## Fe2Pd5Ni3 [C2/m]
GGA-PBEsol results
average distance from the Pd site to its 12 nearest neighbors: 2.642 angstrom